First-principles data

clausthalite (lead selenide)
functional: optB86b-vdW
unit cell volume: 233.1 Å³
number of atoms in the cell: 8
volume per atom: 29.14 Å³